r2SCAN+rVV10 gives BaSbO2Cl (space group Cmcm) a conventional cell volume of 411.2 Å³ and a number of atoms in the cell of 20.
PBEsol gives Rb2SiP2 (space group Ibam) a unit cell volume of 580.5 Å³, a number of formula units Z of 4 and a volume per atom of 29.02 Å³.
mBEEF predicts that Zr3As4 (space group I-43d) has a unit-cell volume of 532.0 Å³ and a number of formula units Z of 4.
PBEsol predicts that Al4Ga3InAs8 (space group C2) has a unit cell volume (32 atoms) of 750.6 Å³ and a volume per atom of 23.46 Å³.
PET-OMAD-S (machine-learned potential) predicts that AlIr2Ti (space group Fm-3m) has a unit cell volume (Z = 4) of 224.8 Å³.
PBEsol gives NiCoW2Nb4 (space group R-3m) a unit cell volume (hexagonal axes) of 368.6 Å³ and a number of atoms in the cell of 24.
PBEsol predicts that Rh4MnTa3 (space group I4/mmm) has a conventional cell volume of 235.7 Å³, a number of atoms in the cell of 16 and a volume per atom of 14.73 Å³.
r2SCAN predicts that MoNb (space group P4/nmm) has a unit cell volume (Z = 4) of 133.3 Å³.
r2SCAN+rVV10 predicts that SnY3Se2 (space group C2/c) has a unit-cell volume of 620.9 Å³, a number of atoms in the cell of 24 and a volume per atom of 25.87 Å³.
r2SCAN predicts that ZnRhSc (space group Cmcm) has a unit cell volume (12 atoms) of 198.2 Å³.
SevenNet-l3i5 (machine-learned potential) gives CoMn5 (space group Pmmm) a unit cell volume (Z = 1) of 65.21 Å³ and a volume per atom of 10.87 Å³.
r2SCAN gives Zn4Ti (space group R-3m) a conventional cell volume (hexagonal axes, Z = 3) of 220.2 Å³.
r2SCAN gives In5AgLa (space group P4/mmm) a unit-cell volume of 181.0 Å³ and a number of formula units Z of 1.
rev-vdW-DF2 gives W3MoTe8 (space group P-6m2) a cell volume of 305.2 Å³ and a number of formula units Z of 1.
r2SCAN+D3(BJ) predicts that Pt3TeSe5 (space group R3) has a unit cell volume (hexagonal axes, Z = 3) of 581.8 Å³.
EAM (force field) predicts that PdPt3Mo2 (space group Pmm2) has a conventional cell volume of 92.62 Å³ and a number of formula units Z of 1.